{"compound": "CaInNY₂", "space_group": "P4/mmm, #123", "method": "DFT-r2SCAN", "shortest Y–N bond length [Å]": 2.41, "shortest Ca–N bond length [Å]": 2.42, "shortest Ca–In bond length [Å]": 3.41}
{"compound": "BaNiO₄Sr", "space_group": "I4mm, #107", "method": "r2SCAN+U", "shortest Ni–O bond length [Å]": 1.91, "shortest Sr–O bond length [Å]": 2.57, "shortest Ba–O bond length [Å]": 2.60}
{"compound": "O₈Sr₄TaV", "space_group": "Cmmm, #65", "method": "r2SCAN+U", "shortest Ta–O bond length [Å]": 1.96, "shortest V–O bond length [Å]": 2.00, "shortest Sr–O bond length [Å]": 2.43}
{"compound": "Ca₂Cu₄PSi₃", "space_group": "P4mm, #99", "method": "DFT-r2SCAN", "shortest Si–P bond length [Å]": 2.31, "smallest silicon–silicon separation d_min [Å]": 2.36, "shortest Cu–Si bond length [Å]": 2.37, "shortest Ca–P bond length [Å]": 3.03, "shortest Ca–Si bond length [Å]": 3.06}
{"compound": "AuGeTe", "space_group": "Pmn21", "method": "r2SCAN+rVV10", "shortest Au–Ge bond length [Å]": 2.55, "shortest Ge–Te bond length [Å]": 2.68}
{"compound": "C₁₆H₁₅ClN₂OS", "space_group": "P1̄, #2", "method": "r2SCAN+rVV10", "shortest H–N bond length [Å]": 1.02, "shortest C–H bond length [Å]": 1.08, "shortest C–O bond length [Å]": 1.23, "shortest C–N bond length [Å]": 1.33, "smallest carbon–carbon separation d_min [Å]": 1.38, "shortest C–S bond length [Å]": 1.67}
{"compound": "AgCl₆OsTl", "space_group": "C2, #5", "method": "r2SCAN+rVV10", "shortest Os–Cl bond length [Å]": 2.33, "shortest Ag–Cl bond length [Å]": 2.62, "shortest Tl–Cl bond length [Å]": 3.07}
{"compound": "Cl₃Lu", "space_group": "R3̄, #148", "method": "r2SCAN+rVV10", "shortest Lu–Cl bond length [Å]": 2.58}
{"compound": "Bi14PdBr16", "space_group": "P-1", "method": "r2SCAN+rVV10", "shortest Bi–Br bond length [Å]": 2.74, "shortest Bi–Pd bond length [Å]": 2.96}
{"compound": "Ba₂BiPt₄Sn₃", "space_group": "P4̄m2, #115", "method": "DFT-r2SCAN", "shortest Pt–Sn bond length [Å]": 2.69, "shortest Pt–Bi bond length [Å]": 2.79, "shortest Ba–Pt bond length [Å]": 3.54}
{"compound": "CuPuCl6", "space_group": "C2/m", "method": "r2SCAN+U+rVV10", "shortest Cu–Cl bond length [Å]": 2.31, "shortest Pu–Cl bond length [Å]": 2.53}
{"compound": "Eu₃InO", "space_group": "Pm3̄m, #221", "method": "r2SCAN+rVV10", "shortest Eu–O bond length [Å]": 2.50, "shortest Eu–In bond length [Å]": 3.53}